First-principles data

- a-SiCN:H (17 at.% Si, 64 at.% C, 5 at.% N and 14 at.% H, mass density 2.744 g cm⁻³): r²SCAN+rVV10 (remark: a learned potential made the glass; the glass is under strong stress) vibrational entropy at 300 K 0.779 k_B per atom, zero-point energy (ZPE) 166 meV per atom
- AlGaHgNi3 [Pmmm, #47]: PBEsol+DMFT electronic specific-heat coefficient γ 7.818 mJ/(mol K²)
- Sr6Pd2O [P21/c]: r2SCAN hull distance 57 meV per atom, cohesive energy E_c 3.34 eV atom⁻¹, total DOS at the Fermi energy 0.32 per eV per atom, γ_band 6.84 mJ/(mol K²), calculated density 4.34 g/cm^3
- As2Sc5Te2 [Cmce, #64]: r2SCAN hull distance 109 meV per atom, cohesive energy E_c 4.65 eV atom⁻¹, total DOS at the Fermi energy 0.48 per eV per atom, γ_band 10.26 mJ/(mol K²), calculated density 5.31 g/cm^3, E_form (SOC) -1.262 eV atom⁻¹
- cubic Laves phase Al2Lu: r2SCAN EPC constant λ 0.35, share of the total EPC constant due to the three lowest-frequency phonon branches 22 %, critical temperature for superconductivity 0.00 K, T_c^aniso 0.11 K, γ (with electron-phonon mass enhancement) 5.3 mJ/(K² mol of formula units), DOS at E_F summed over both spin channels 0.55 per eV per atom; vs lab value: superconducting temperature = 1.02 K (C15 (Cu2Mg type)), Sommerfeld coefficient = 5.61 mJ/(mol K²)
- Ti2N [P-31m]: PBEsol+DMFT electronic specific-heat coefficient γ 6.609 mJ/(mol K²)
- V12PdGa3 [Pmmm]: r2SCAN hull distance 22 meV per atom, cohesive energy E_c 4.52 eV atom⁻¹, total DOS at the Fermi energy 1.05 per eV per atom, γ_band 39.4 mJ/(mol K²), calculated density 7.03 g/cm^3
- LaNi9Zn2 [P4/mbm, #127]: r2SCAN hull distance 25 meV per atom, cohesive energy E_c 4.24 eV atom⁻¹, total DOS at the Fermi energy 0.85 per eV per atom, γ_band 24.0 mJ/(mol K²), calculated density 8.60 g/cm^3
- chalcopyrite MgSiAs2 [I-42d]: r2SCAN volume V at T = 300 K 23.55 A^3/atom, density at 300 K 3.57 g/cm^3, bulk modulus K_0 in the static approximation 65 GPa, modulus of hydrostatic compression at a temperature of 0 K 64 GPa, modulus of hydrostatic compression at a temperature of 300 K 63 GPa, C_p(300 K) 88.8 J/(mol K)
- CoMgNi3Sc [R3m, #160]: PBEsol+DMFT electronic specific-heat coefficient γ 43.878 mJ/(mol K²)
- As5GeY6 [C2/m, #12]: r2SCAN hull distance 49 meV per atom, cohesive energy E_c 5.21 eV atom⁻¹, total DOS at the Fermi energy 0.32 per eV per atom, γ_band 9.0 mJ/(mol K²), calculated density 5.47 g/cm^3
- niobium subcarbide (Nb2C) [P-3m1, #164]: a learned potential, quasi-harmonic to first order, at constant pressure, without any electrons' part, on a structure that the potential relaxed and DFT didn't C_p at 300 K (MLIP) 58.8 J/(mol K); vs lab value: Nb2C (phase not stated): heat capacity = 60.54 J/(mol K) (300 K)